DFT results

Zr2SnSb3 [P-4m2] by DFT-PBEsol => E_form -0.58 eV atom⁻¹
CsPbSn4 [P6/mmm, no. 191] by r²SCAN+rVV10 => E_form -0.12 eV atom⁻¹
Be2SnF6 [Cmmm, no. 65] by r²SCAN+rVV10 => E_form -3.06 eV atom⁻¹
ScFeGe [P-62m, no. 189] by DFT-r2SCAN => E_form -0.57 eV atom⁻¹
Y2ON [I4_1/amd, no. 141] by DFT-r2SCAN => E_form -2.58 eV atom⁻¹
Zr2CN [R-3m, no. 166] by DFT-PBEsol => E_form -1.48 eV atom⁻¹
Na2MgSnTe4 [I-42m, no. 121] by r²SCAN+rVV10 => E_form -0.76 eV atom⁻¹
tantalum carbide [P6_3/mmc, no. 194] by DFT-r2SCAN => E_form -0.67 eV atom⁻¹ [observed: TaC (rock-salt, Fm-3m): formation enthalpy -144.8 kJ/mol (298 K)]
KHgSbSe3 [P2_13, no. 198] by DFT-r2SCAN => E_form -0.62 eV atom⁻¹
IF5 [P4] by vdW-DF-cx => E_form -1.59 eV atom⁻¹
LaIrSi3 [I4mm] by rVV10 (remark: doubtful: it includes the strain energy of another functional's geometry) => E_form -0.71 eV atom⁻¹
CaCo2B2 [Pnma, no. 62] by DFT-r2SCAN => E_form -0.20 eV atom⁻¹
YPtZn2 [Cmcm, no. 63] by DFT-r2SCAN => E_form -0.78 eV atom⁻¹
VFe3 [Fm-3m] by DFT-r2SCAN => E_form -0.10 eV atom⁻¹
Li4Re4O7SeF16 [Pma2, no. 28], spin polarization neglected by r²SCAN+rVV10 => E_form -2.37 eV atom⁻¹
Hf5Ge3B [P63/mcm] by r²SCAN+rVV10 => E_form -0.83 eV atom⁻¹